Simulation summary

Calculations on lithium cerium bismuth sulfide (Li2CeBiS4) (P2/m, no. 10) with r2SCAN meta-GGA yield a calculated band gap of 0.70 eV.

Calculations on a nanosheet of ordered Zr0.75Ti0.25S2 (R-3m, no. 166) (layer number N = 1) with HSE06+D3 yield a calculated smallest direct gap of 1.524 eV.

With r2SCAN+rVV10, we obtain for Pb(001) on CaWO4(001) (scheelite structure) a spacing of 2.97 Å.

Calculations on Y2PdAgGa4 intermetallic (Amm2, no. 38) with r2SCAN meta-GGA yield an electrons per atom (filled shells, Ga 4s) of 1.1, a band centre from the Fermi level (filled shells, Ga 4s) of -6.83 eV, an electrons per atom (filled shells, Ga 4p) of 2.3 and a band centre from the Fermi level (filled shells, Ga 4p) of -3.01 eV.

Calculations on yttrium cobalt telluride (Y7Co2Te2) (Imm2, no. 44) with r2SCAN meta-GGA yield an elastic constant (C44) of 33.0 GPa, an elastic constant (C55) of 32.9 GPa and an elastic constant (C66) of 43.1 GPa.

Calculations on cesium platinum bromide (Cs2PtBr4) (P4/mmm, no. 123) with r2SCAN+rVV10 yield a gap slope with pressure of -69.1 meV/GPa, a calculated gap slope with log volume of 0.81 eV, a calculated least direct gap slope with log volume of 0.81 eV and a hydrostatic bulk modulus of 11.8 GPa.

With PET-OMat-S (machine-learned potential), we obtain for Sn2Pb3Se2Te3 (R3m, no. 160) an elastic constant C44 of 14.13 GPa, a Poisson's ratio (Hill average) of 0.321, a longitudinal speed of sound in a polycrystal of 2.675 km/s, a transverse speed of sound in a polycrystal of 1.374 km/s and an elastic Debye temperature of 143.8 K.

Calculations on orthorhombic indium(II) sulfide with r2SCAN+rVV10 yield a formation energy of -0.71 eV/atom. Experimentally, it has a formation enthalpy of -32 kcal/mol (298 K).

Calculations on Ca2YNi9 (R-3m) with r2SCAN meta-GGA yield a shear modulus of 57.2 GPa, a Young's modulus of 149 GPa, a Poisson ratio of 0.30, a density of 6.84 g/cm³, a hydrostatic bulk modulus of 125 GPa and a universal anisotropy index of 0.22.

Calculations on amorphous Ta95Si5 oxide with r2SCAN+rVV10 (remark: a learned potential made the glass) yield a Cahill-Pohl minimum thermal conductivity at 300 K of 0.74 W/(m K), a Cahill-Pohl minimum thermal conductivity at high temperature of 0.79 W/(m K), a longitudinal speed of sound of 3.86 km/s and a transverse speed of sound of 2.22 km/s.

Calculations on yttrium nickel sulfide (Y7Ni2S2) (Imm2, no. 44) with r2SCAN meta-GGA yield a states at the Fermi level of 0.63 per eV per atom.

Calculations on Na2ZnSnSTe3 (Cm, no. 8) (lattice parameters set to Ag2ZnSnSTe3 values) with PET-OMat-S (machine-learned potential) yield a lowest optical phonon at the zone centre (negative if imaginary) of 11.21 cm⁻¹.

With optB88-vdW, we obtain for a neutral vacancy on the Au sublattice (V(Au)) (8-fold site) in Sr2Au3Ga4Bi intermetallic (P-4m2, no. 115) (simulation box of 30 atoms) a density of states within about 0.4 eV of the Fermi level of 0.370 states/eV per atom.

Calculations on the (100) surface plane of LaAu2ZnAl intermetallic (I-4m2, no. 119) (film thickness 4.2 Å) with r2SCAN meta-GGA yield a work function of 3.93 eV.

Calculations on Mg2ZrCu9 intermetallic (R-3m, no. 166) with r2SCAN meta-GGA yield an interband ε2 (3 eV) of 7.7 and an interband ε2 (5 eV) of 5.7.

With r2SCAN meta-GGA, we obtain for stillwellite-type strontium boroarsenate a formation energy of -2.40 eV/atom.

With r2SCAN+rVV10, we obtain for K2InBiCl6 (R3) a calculated widest gap near the Fermi level of 2.592 eV and a calculated gap between filled and empty levels of 2.592 eV.

Calculations on manganese germanide (Mn13Ge2) (P-1, no. 2) with r2SCAN meta-GGA yield a bulk modulus of 80 GPa.

Calculations on calcium chromium tin oxide (Ca23CrSn4O32) (P2/m, no. 10) with r2SCANh yield a formation energy of -2.92 eV/atom.

Calculations on a substitutional Al impurity (Al(Ti)) in hexagonal close-packed titanium (1 of 36 replaced) with r2SCAN meta-GGA yield a lattice constant a of 2.930 Å, a lattice constant c of 4.637 Å, a mean distance from the doped site to its 12 nearest neighbours of 2.876 Å and a change in volume per atom of -0.430 %.

Calculations on yttrium ruthenium telluride (Y5Ru2Te2) (Cmce, no. 64) with r2SCAN+rVV10 yield a states at the Fermi level of 0.41 per eV per atom.

Calculations on BiSeAt (P3m1) with r2SCAN+rVV10 yield an electron effective mass of 0.55 m_e.

With r2SCAN meta-GGA, we obtain for BaV2SiO8 (P-3) (at 600 K) a frequency below which heat is carried in 100 nm grains (50%) of 155 cm-1 and a frequency below which heat is carried in 100 nm grains (90%) of 491 cm-1.

Calculations on a substitutional Er impurity at the Cu site in monoclinic Cu6Zn3Sn3Se4S8 (Cm) (on the 4b lattice site at 0.34, 0.24, 0.67) with r2SCAN with HSE06 band edges (remark: further charges may be stable; 4f levels left out) yield a transition level above valence band (+2/0) of 0.84 eV and a transition level below conduction band (+2/0) of 0.09 eV.

Calculations on Na2Ti(BO3)2 (C2/m) with r2SCAN shifted to the HSE06 gap yield a refractive index at long wavelengths of 1.84, an electronic permittivity of 3.39, a refractive index at 589 nm of 1.89, a birefringence at long wavelengths of 0.171, a birefringence at 589 nm of 0.195 and a Abbe number of 24.

With r2SCAN meta-GGA, we obtain for Zr12TiAl3 (P4/mmm) a states at the Fermi level per eV per atom of its element (Zr 4d) of 0.90, a states at the Fermi level per eV per atom of its element (Ti 3d) of 1.24 and a states at the Fermi level per eV per atom of its element (Al 3p) of 0.28.

With r2SCAN meta-GGA, we obtain for a Mg substitutional on Ga (Mg(Ga)) in glassy O-Ga (40 at.% Ga, balance O) (site-averaged, E_F at VBM, referenced to hcp Mg and α-Ga) (remark: the same calculation in HSE06 failed its lab check; a learned potential made the glass) a formation energy (charge 0) of 0.42 eV and a formation energy (charge -1) of 0.72 eV.

With r2SCAN meta-GGA, we obtain for strontium rhodium tin antimonide (SrRh2SnSb) (P4/nmm, no. 129) a field gradient Vzz (Sb) of -18.3 ×10²¹ V/m², a field gradient's asymmetry (Sb) of 0.00, a quadrupole coupling size (Sb) of 241 MHz and a highest NQR line (Sb) of 72.3 MHz.

Calculations on PtCoAl (C2/m) with PBEsol+DMFT yield a largest lasting moment of a d shell in the paramagnet of 1.090 μB, a largest instantaneous moment of a d shell of 1.650 μB and a mass enhancement of the quasiparticles of 2.622.

With HSE06 + spin-orbit coupling, we obtain for holes in BPS4 (I222) a highest power factor over relaxation time (300 K) of 14 ×10¹⁰ W/(m K² s), a highest power factor over relaxation time (600 K) of 29 ×10¹⁰ W/(m K² s) and a highest power factor over relaxation time (900 K) of 40 ×10¹⁰ W/(m K² s).

With r2SCAN meta-GGA, we obtain for barium scandium neptunium oxide (Ba2ScNpO6) (Fm-3m, no. 225) an energy above hull of 0.0 meV/atom, a cohesive energy of 6.42 eV/atom, a density of 7.09 g/cm³ and a formation energy with spin-orbit coupling of -3.489 eV/atom.

With r2SCAN meta-GGA, we obtain for Ti2NbMn2 intermetallic (Cmcm, no. 63) a states at the Fermi level of 0.56 per eV per atom.